formula & symmetry & system & theory & remark & result & measured \\
\hline
mullite-type Bi2Fe4O9 & - & cell and ions relaxed in r2SCAN+U & r²SCAN0 & - & theoretical least direct gap 5.07 eV & Bi2Fe4O9 (Pbam): smallest direct gap = 2.8 eV (film, optical) \\
Sc2YAlN4 & Cmm2 & - & r²SCAN & - & volume 11.8 Å³/atom & - \\
Mg4Ag3Au & R-3m & - & r²SCAN & - & plasma frequency 7.96 eV; rms Fermi velocity 12.8 ×10⁵ m/s; resistivity times mean free path 10.2 ×10⁻¹⁶ Ω m²; lowest plasma frequency 7.71 eV; highest plasma frequency 8.08 eV; resistivity times mean free path along best axis 9.90 ×10⁻¹⁶ Ω m² & - \\
LaZrCo2Ge2 & P-3m1 & - & HSE06 & - & density of states within about 0.2 eV of the Fermi level 0.412 states/eV per atom & - \\
Fe21Al2B6 & Fm-3m & (111) surface & RPBE & on (111), next to Al and Fe & barrier to splitting adsorbed N2 in RPBE 0.65 eV; barrier to splitting gaseous N2 in RPBE 0.39 eV; energy of N2's fragments side by side in RPBE -1.09 eV; transition-state energy for splitting N2 in RPBE 0.392 eV & - \\
Ba2BiCoO6 & I4/mmm & - & r²SCAN & - & mean spins with what they induce (Co) 3.73 μB & - \\
BaSe2S & P-421m & - & HSE06 with spin–orbit coupling & - & undoped Seebeck coefficient (a, 900 K) -567 μV/K; undoped Seebeck coefficient (c, 900 K) -781 μV/K & - \\
Mg2CdZn2Se5 & Imm2 & electrons in the conduction band & HSE06 with spin–orbit coupling & - & Seebeck coefficient at 600 K (doping 1e+18 per cm³) -354 μV/K; Seebeck coefficient at 600 K (doping 1e+19 per cm³) -170 μV/K; Seebeck coefficient at 600 K (doping 1e+20 per cm³) -52 μV/K & - \\
(201)-oriented TaGe surface & P213 & - & PBEsol & - & surface energy 2.19 J/m2 & - \\
Fr2CeAgI6 & Fm-3m & - & r²SCAN+U & - & volume 46.7 Å³/atom & - \\
Mg3NbPd12 & P4/mmm & - & r²SCAN & - & wavelength (dip in reflectance) 460 nm; reflectance (dip in reflectance) 55 % & - \\
Rb2PdO2 & Immm & - & r²SCAN & - & energy of formation -1.12 eV/atom & - \\